First-principles data

Within HSE06, LaCrF$_7$ (P2$_1$/c) is found to have a sizes of the largest moments within atomic spheres (Cr) of 1.63 μB.